Calculated properties

| Compound | Symmetry | Functional | Result |
|---|---|---|---|
| cubic La<sub>12</sub>Co<sub>6</sub>Sn | Im-3 | DFT (r2SCAN) | Co spin moment magnitude (with SOC) 0.90 μ_B; net spin magnetisation including spin-orbit coupling 0.63 μB per formula unit |
| Eu2SI | R-3m | r²SCAN+rVV10 | Eu spin moment magnitude (with SOC) 6.84 μ_B |
| Hf3CoSi3 | C2/m | DFT (r2SCAN) | Co spin moment magnitude (with SOC) 0.79 μ_B |
| tetragonal NiRuIrPt | P4mm | DFT (r2SCAN) | Ni spin moment magnitude (with SOC) 0.62 μ_B; net spin magnetisation including spin-orbit coupling 0.64 μB per formula unit |
| cubic VCoIrAl | F-43m | DFT (r2SCAN) | V spin moment magnitude (with SOC) 0.49 μ_B; Co spin moment magnitude (with SOC) 1.60 μ_B; net spin magnetisation including spin-orbit coupling 2.00 μB per formula unit |
| Co8Pt | I4/mmm | DFT (r2SCAN) | Co spin moment magnitude (with SOC) 1.97 μ_B; Pt spin moment magnitude (with SOC) 0.36 μ_B; net spin magnetisation including spin-orbit coupling 15.21 μB per formula unit |
| tetragonal La<sub>2</sub>Ni<sub>3</sub>RuSb<sub>4</sub> | P-4m2 | DFT (r2SCAN) | Ru spin moment magnitude (with SOC) 0.61 μ_B; net spin magnetisation including spin-orbit coupling 1.01 μB per formula unit |
| hexagonal Hf<sub>3</sub>V<sub>2</sub>Ga<sub>3</sub> | P6<sub>3</sub>/mcm | DFT (r2SCAN) | V spin moment magnitude (with SOC) 1.57 μ_B |
| Na2LiGdI6 | C2 | r²SCAN+rVV10 | Gd spin moment magnitude (with SOC) 6.98 μ_B; net spin magnetisation including spin-orbit coupling 6.98 μB per formula unit |
| ScMnPdPt | F-43m | DFT (r2SCAN) | Mn spin moment magnitude (with SOC) 4.22 μ_B; Pt spin moment magnitude (with SOC) 0.19 μ_B; net spin magnetisation including spin-orbit coupling 4.61 μB per formula unit |
| monoclinic CsCeSnSe<sub>4</sub> | P2<sub>1</sub>/m | r²SCAN+rVV10 | Ce spin moment magnitude (with SOC) 1.00 μ_B |
| monoclinic TlUF<sub>5</sub> | P2<sub>1</sub>/c | r²SCAN+U | U spin moment magnitude (with SOC) 1.56 μ_B; net spin magnetisation including spin-orbit coupling 1.90 μB per formula unit |